DFT results

| Crystal | Space group | Functional | Result |
|---|---|---|---|
| 3C-GaP | - | DFT (PBEsol) | volume of the unit cell (Z = 4) 160.6 Å³; volume per atom 20.07 Å³ |
| CoScGe | Pnma, No. 62 | DFT (r2SCAN) | volume of the unit cell 184.8 Å³; number of formula units Z 4; volume per atom 15.40 Å³ |
| Li2RbCsS2 | P4mm, No. 99 | OFR2 | volume of the conventional unit cell (6 atoms) 144.1 Å³ |
| FeLiRb2Cl6 | Fm-3m, No. 225 | r²SCAN+U+rVV10 | unit-cell volume (40 atoms) 958.8 Å³; volume per atom 23.97 Å³ |
| Zn2RhCa | Cmcm, No. 63 | DFT (PBEsol) | conventional cell volume (Z = 4) 287.8 Å³ |
| AlCr | Fd-3m, No. 227 | PET-OMat-S (machine-learned potential) | unit cell volume 208.8 Å³; number of atoms in the cell 16 |
| ZrSc2As2Se2 | P21/m, No. 11 | r²SCAN+rVV10 | unit-cell volume 321.0 Å³; number of formula units Z 2 |
| Y7S | Cmcm, No. 63 | DFT (r2SCAN) | unit cell volume (32 atoms) 955.5 Å³; volume per atom 29.86 Å³ |